First-principles data

| crystal | space group | functional | result |
|---|---|---|---|
| Sc16CsN16 | I-42m | DFT (r2SCAN) | unit-cell volume 1814 Å³; number of formula units Z 4 |
| LiZnN | F-43m | optB88-vdW | cell volume (Z = 4) 118.2 Å³ |
| BaRaPdO3 | C2/c | DFT (r2SCAN) | unit-cell volume (24 atoms) 436.7 Å³ |
| RhIrW6 | Pm-3 | r2SCAN+SOC | unit-cell volume 123.9 Å³; number of atoms in the cell 8 |